Calculated properties

MgIn2GeN4 [I-42m] by DFT (PBEsol) → unit cell volume (16 atoms) 217.4 Å³
W2MoSi6 [C222, #21] by DFT (PBEsol) → unit cell volume 239.9 Å³, number of formula units Z 2
LaRuGeSi [P21/m] by MACE-MPA-0 (machine-learned potential) → volume of the conventional unit cell 158.1 Å³, number of atoms in the cell 8
Be4ZnTe5 [I-4m2, #119] by PET-OMat-S+D3(BJ) (machine-learned potential) → volume of the unit cell 459.5 Å³, number of atoms in the cell 20, volume per atom 22.97 Å³
full-Heusler Pd2HfIn by LAK → cell volume (Z = 4) 295.0 Å³
Mo2Ru3Ni [P3m1, #156] by DFT (PBEsol) → unit cell volume 81.48 Å³, number of atoms in the cell 6
PbLa2TeO8 [P-1] by r2SCAN meta-GGA → unit cell volume 346.8 Å³, number of formula units Z 2
ZrSnSSe3 [Cm, #8] by rev-vdW-DF2 → cell volume 308.8 Å³, number of formula units Z 2, volume per atom 25.73 Å³